HSE gives a substitutional germanium impurity at the yttrium site in cubic Y$_{2}$O$_{3}$ (8a site at (0, 0, 0)) an E(+/-) - E$_{VBM}$ of 3.53 eV and an E$_{CBM}$ - E(+/-) of 2.12 eV. r2SCANh gives In$_{8}$Cu$_{16}$PbB$_{7}$Se$_{31}$Cl (P1) a crystallographic density D$_{x}$ of 5.75 g cm⁻³ and an energy relative to competing phases of 50 meV per atom.